First-principles data

Cu₃PSe₄ (No. 31), uniaxial [100] strain of +3%; r2SCAN meta-GGA; strain energy Es 4.140 meV/atom; axial stress under uniaxial loading (tensile positive) 2.212 GPa
Y3Rh4Zn (R-3m); r2SCAN meta-GGA; K0 125 GPa
I4/mmm MoSi2(110) on P-3m1 Pd3P2S8(0001); r2SCAN+rVV10 with HSE06 band edges (remark: this method failed a lab check: a barrier's change between two metals on one substrate); n-type Schottky barrier 0.45 eV; p-type Schottky barrier 2.07 eV
In2Te (C2/m), (100) surface, 12.5 Å film; GGA-PBEsol; density of states within about 0.2 eV of the Fermi energy 0.256 states/eV per atom
InGaS₃ (No. 36), conduction electrons; HSE06+SOC; highest power factor normalised by the relaxation time at 300 K with a Seebeck coefficient of magnitude no less than 100 microvolts per K 1.9 ×10¹⁰ W/(m K² s); highest power factor normalised by the relaxation time at 600 K with a Seebeck coefficient of magnitude no less than 100 microvolts per K 5.0 ×10¹⁰ W/(m K² s)
monoclinic ZrO₂ (No. 14), La_Zr–La_Zr; r2SCAN meta-GGA; pair binding energy for (La_Zr–La_Zr)′′ from La_Zr′ + La_Zr′ (positive if bound) -0.04 eV
Pd₅Ag₃(110) surface (No. 69), t_film = 11.4 Å; r2SCAN meta-GGA; computed energy gap 0.00 eV
ZnIn₂S₄ (No. 121); HSE06 hybrid DFT; computed energy gap 2.53 eV; vs lab value: ZnIn2S4 (phase not stated): band gap 2.6 eV (single crystal, photoelectric measurements)
amorphous Ta50Al50; r2SCAN meta-GGA (remark: a learned potential made the glass; some cells are partly ordered; this method failed its lab check); total thermal conductivity at 100 K 1.50 W/(m K); total thermal conductivity at 150 K 2.11 W/(m K); total thermal conductivity at 200 K 2.70 W/(m K); total thermal conductivity at 250 K 3.29 W/(m K); total thermal conductivity at 400 K 5.11 W/(m K); total thermal conductivity at 500 K 6.38 W/(m K)
V₆Rh₅Ir (No. 12); r2SCAN meta-GGA; K0 239 GPa
CsRbPdCl4 (Pmmm); r2SCAN+SOC (remark: doubtful); harmonic mean of the directional hole effective masses 4.528 m_e
Sb₁₁S₁₈ (No. 1); r2SCAN+rVV10; Sb 5s PDOS at EF (states/eV/Sb atom) 0.11; Sb 5p PDOS at EF (states/eV/Sb atom) 0.049; S 3p PDOS at EF (states/eV/S atom) 0.21